{"formula": "LaCu₂", "sg": "P6/mmm", "xc": "r2SCAN", "La 5d orbital occupancy per atom": 2.4, "centroid of the occupied La 5d PDOS (E_F = 0) [eV]": -2.25, "La 4f orbital occupancy per atom": 0.2, "centroid of the occupied La 4f PDOS (E_F = 0) [eV]": -1.89, "Cu 3d orbital occupancy per atom": 9.7, "centroid of the occupied Cu 3d PDOS (E_F = 0) [eV]": -3.19}
{"formula": "Tl8TeI3Cl3", "sg": "R-3m", "xc": "r²SCAN+rVV10", "Tl 6s orbital occupancy per atom": 1.9, "Tl 6s-band center vs. VBM (occupied states) [eV]": -4.40, "Tl 6p orbital occupancy per atom": 0.9, "Te 5s orbital occupancy per atom": 1.7, "Te 5s-band center vs. VBM (occupied states) [eV]": -9.90, "Te 5p orbital occupancy per atom": 4.4}
{"formula": "La2NiIrGe4", "sg": "Amm2", "xc": "r2SCAN", "Ir 5d orbital occupancy per atom": 8.1, "centroid of the occupied Ir 5d PDOS (E_F = 0) [eV]": -2.98, "Ge 4s orbital occupancy per atom": 1.4, "centroid of the occupied Ge 4s PDOS (E_F = 0) [eV]": -8.86, "Ge 4p orbital occupancy per atom": 2.8, "centroid of the occupied Ge 4p PDOS (E_F = 0) [eV]": -3.16}
{"formula": "β-SeO₂", "xc": "r²SCAN+rVV10", "Se 4p orbital occupancy per atom": 2.1, "Se 4p-band center vs. VBM (occupied states) [eV]": -4.85, "O 2p orbital occupancy per atom": 4.7, "O 2p-band center vs. VBM (occupied states) [eV]": -2.62}
{"formula": "La₄Rh₂Ir", "sg": "Fdd2", "xc": "r2SCAN", "La 5d orbital occupancy per atom": 2.0, "centroid of the occupied La 5d PDOS (E_F = 0) [eV]": -2.26, "La 4f orbital occupancy per atom": 0.2, "centroid of the occupied La 4f PDOS (E_F = 0) [eV]": -2.25, "Rh 4d orbital occupancy per atom": 8.4, "centroid of the occupied Rh 4d PDOS (E_F = 0) [eV]": -2.55}
{"formula": "BaGd2PdO5", "sg": "P4/mbm", "xc": "r2SCAN", "Ba 5p orbital occupancy per atom": 5.9, "Ba 5p-band center vs. VBM (occupied states) [eV]": -11.49, "Gd 5d orbital occupancy per atom": 1.3, "Gd 5d-band center vs. VBM (occupied states) [eV]": -2.96, "Gd 4f orbital occupancy per atom": 7.1, "Gd 4f-band center vs. VBM (occupied states) [eV]": -2.97}
{"formula": "Pd₈GeBi₂", "sg": "C2/m", "xc": "r2SCAN", "Pd 4d orbital occupancy per atom": 9.4, "centroid of the occupied Pd 4d PDOS (E_F = 0) [eV]": -2.78, "Ge 4s orbital occupancy per atom": 1.4, "centroid of the occupied Ge 4s PDOS (E_F = 0) [eV]": -9.60, "Ge 4p orbital occupancy per atom": 2.7, "centroid of the occupied Ge 4p PDOS (E_F = 0) [eV]": -4.25}
{"formula": "Sr₄(CN₂)N₂", "sg": "Pnma", "xc": "r2SCAN", "C 2p orbital occupancy per atom": 2.0, "C 2p-band center vs. VBM (occupied states) [eV]": -6.79, "N 2p orbital occupancy per atom": 4.5, "N 2p-band center vs. VBM (occupied states) [eV]": -2.28}
{"formula": "Sb₂As", "sg": "C2/m", "xc": "r²SCAN+rVV10", "As 4p orbital occupancy per atom": 3.4, "centroid of the occupied As 4p PDOS (E_F = 0) [eV]": -3.51}
{"formula": "CsTlUBr₆", "sg": "P-31c", "xc": "r²SCAN+U", "Cs 5p orbital occupancy per atom": 6.0, "Cs 5p-band center vs. VBM (occupied states) [eV]": -7.35, "Tl 6s orbital occupancy per atom": 2.0, "Tl 6s-band center vs. VBM (occupied states) [eV]": -3.55, "Tl 6p orbital occupancy per atom": 0.7, "U 6d orbital occupancy per atom": 2.2}
{"formula": "Sc₃ZrO", "sg": "Cm", "xc": "r2SCAN", "Sc 3d orbital occupancy per atom": 1.8, "centroid of the occupied Sc 3d PDOS (E_F = 0) [eV]": -1.25, "Zr 4d orbital occupancy per atom": 3.1, "centroid of the occupied Zr 4d PDOS (E_F = 0) [eV]": -0.95, "O 2p orbital occupancy per atom": 5.0, "centroid of the occupied O 2p PDOS (E_F = 0) [eV]": -6.30}
{"formula": "La₅Te₆", "sg": "C2/m", "xc": "r²SCAN+rVV10", "La 5d orbital occupancy per atom": 2.1, "La 4f orbital occupancy per atom": 0.2, "centroid of the occupied La 4f PDOS (E_F = 0) [eV]": -2.39, "Te 5s orbital occupancy per atom": 1.6, "centroid of the occupied Te 5s PDOS (E_F = 0) [eV]": -11.78, "Te 5p orbital occupancy per atom": 4.4}
{"formula": "Pt₃SnSb₅", "sg": "P2/m", "xc": "r2SCAN", "Pt 5d orbital occupancy per atom": 9.0, "centroid of the occupied Pt 5d PDOS (E_F = 0) [eV]": -4.08, "Sn 5s orbital occupancy per atom": 1.6, "centroid of the occupied Sn 5s PDOS (E_F = 0) [eV]": -7.20, "Sn 5p orbital occupancy per atom": 2.5, "centroid of the occupied Sn 5p PDOS (E_F = 0) [eV]": -3.12}
{"formula": "Ru₄GaAl₃", "sg": "Pmmm", "xc": "r2SCAN", "Ru 4d orbital occupancy per atom": 7.6, "centroid of the occupied Ru 4d PDOS (E_F = 0) [eV]": -2.12, "Ga 4s orbital occupancy per atom": 0.9, "centroid of the occupied Ga 4s PDOS (E_F = 0) [eV]": -7.49, "Ga 4p orbital occupancy per atom": 2.1, "centroid of the occupied Ga 4p PDOS (E_F = 0) [eV]": -3.85}
{"formula": "Ca₂ScIr₄Ge₃", "sg": "P-4m2", "xc": "r2SCAN", "Sc 3d orbital occupancy per atom": 1.9, "centroid of the occupied Sc 3d PDOS (E_F = 0) [eV]": -2.70, "Ir 5d orbital occupancy per atom": 8.2, "centroid of the occupied Ir 5d PDOS (E_F = 0) [eV]": -2.87, "Ge 4s orbital occupancy per atom": 1.5, "centroid of the occupied Ge 4s PDOS (E_F = 0) [eV]": -9.58}
{"formula": "YSiO", "sg": "R-3m", "xc": "r2SCAN", "Y 4d orbital occupancy per atom": 1.4, "Y 4d-band center vs. VBM (occupied states) [eV]": -4.82, "Si 3p orbital occupancy per atom": 3.0, "Si 3p-band center vs. VBM (occupied states) [eV]": -3.46, "O 2p orbital occupancy per atom": 4.9, "O 2p-band center vs. VBM (occupied states) [eV]": -5.08}
{"formula": "BaCdP₄O₁₂", "sg": "P2₁/c", "xc": "r2SCAN", "O 2p orbital occupancy per atom": 5.1, "O 2p-band center vs. VBM (occupied states) [eV]": -2.65}
{"formula": "NaSn(CO₃)(PO₄)", "sg": "P2₁/m", "xc": "r2SCAN", "P 3p orbital occupancy per atom": 1.0, "P 3p-band center vs. VBM (occupied states) [eV]": -5.53, "O 2p orbital occupancy per atom": 4.9, "O 2p-band center vs. VBM (occupied states) [eV]": -2.96}
{"formula": "YAcCu2Ge2", "sg": "P-3m1", "xc": "r2SCAN", "Cu 3d orbital occupancy per atom": 9.7, "centroid of the occupied Cu 3d PDOS (E_F = 0) [eV]": -3.38, "Ge 4s orbital occupancy per atom": 1.4, "centroid of the occupied Ge 4s PDOS (E_F = 0) [eV]": -8.78, "Ge 4p orbital occupancy per atom": 3.4, "centroid of the occupied Ge 4p PDOS (E_F = 0) [eV]": -2.53}
{"formula": "Y4C2Bi", "sg": "Cmcm", "xc": "r2SCAN", "Y 4d orbital occupancy per atom": 1.9, "C 2p orbital occupancy per atom": 3.4, "centroid of the occupied C 2p PDOS (E_F = 0) [eV]": -1.60, "Bi 6s orbital occupancy per atom": 1.6, "centroid of the occupied Bi 6s PDOS (E_F = 0) [eV]": -11.23, "Bi 6p orbital occupancy per atom": 3.8}
{"formula": "Ba3Mn2ZrO9", "sg": "P63/mmc", "xc": "r²SCAN+U", "O 2p orbital occupancy per atom": 5.1, "O 2p-band center vs. VBM (occupied states) [eV]": -2.04}
{"formula": "Ba5SnGe2", "sg": "I4/mcm", "xc": "r2SCAN", "Ge 4s orbital occupancy per atom": 1.7, "centroid of the occupied Ge 4s PDOS (E_F = 0) [eV]": -7.59, "Ge 4p orbital occupancy per atom": 4.0, "centroid of the occupied Ge 4p PDOS (E_F = 0) [eV]": -1.41}
{"formula": "Ca₃ZnGa₃", "sg": "C2/m", "xc": "r2SCAN", "Zn 3d orbital occupancy per atom": 10, "centroid of the occupied Zn 3d PDOS (E_F = 0) [eV]": -7.28, "Ga 4s orbital occupancy per atom": 1.4, "centroid of the occupied Ga 4s PDOS (E_F = 0) [eV]": -6.02, "Ga 4p orbital occupancy per atom": 3.1, "centroid of the occupied Ga 4p PDOS (E_F = 0) [eV]": -1.72}
{"formula": "AgMgRhCl₆", "sg": "P-31c", "xc": "r2SCAN", "Ag 4d orbital occupancy per atom": 9.9, "Ag 4d-band center vs. VBM (occupied states) [eV]": -1.88, "Rh 4d orbital occupancy per atom": 7.6, "Rh 4d-band center vs. VBM (occupied states) [eV]": -2.16, "Cl 3p orbital occupancy per atom": 5.5, "Cl 3p-band center vs. VBM (occupied states) [eV]": -2.93}